Simulation summary

| formula | symmetry | theory | remark | magnetic moment [μB/formula unit] |
|---|---|---|---|---|
| MgTeO₄ | Pbcn | r2SCAN meta-GGA | - | 0.00 |
| BaSrRu₂O₆ (barium strontium ruthenium oxide) | Imm2 | AM05 | another spin order may be lower | 2.27 |
| Y-Fe-Os-Be compound Y₂Fe₈Os₃Be₆ | R3̄m | r2SCAN meta-GGA | - | 20.50 |
| SrIr₂BeB (strontium iridium beryllium boride) | C2/c | r2SCAN meta-GGA | - | 0.00 |
| RaBa(O2)2 | Cmmm | r2SCAN+rVV10 | - | 0.00 |
| Li₂GeF₆ | P3̄1m | r2SCAN+rVV10 | - | 0.00 |
| Fe-Au-Ga compound Fe₆AuGa | R3̄m | r2SCAN meta-GGA | - | 16.60 |
| V₂SiO₄ | C2/m | r2SCAN+U | - | 0.00 |
| LiO3 | Imm2 | r2SCAN+rVV10 | - | 0.00 |
| AlB2-type CrB2 | P6/mmm | DFT (PBEsol) | other calculations of this phase find no net moment | 0.66 |
| Fe₃InO₆ (iron indium oxide) | R3 | r2SCAN+rVV10 | another spin order may be lower | 5.0 |
| Mn-Fe-Pt compound MnFePt₆ | Fm3̄m | PW91 | another spin order may be lower | 8.62 |
| Fr₂MoCuI₆ (francium molybdenum copper iodide) | Fm3̄m | BEEF-vdW | not the ground state | 3.0 |
| rutile FeF2 | P42/mnm | r2SCAN0 | in its own antiferromagnetic order | 0.00 |
| Lu-Co-Ga compound Lu₈CoGa₃ | P6₃mc | DFT (PBE) | - | 0.00 |
| HfVGe | I4/mmm | r2SCAN+rVV10 | - | 0.00 |